We ran Stillinger-Weber (force field) on Hg5ZnSe2Te4 in P3m1 and found that its bulk elastic modulus is 48 GPa.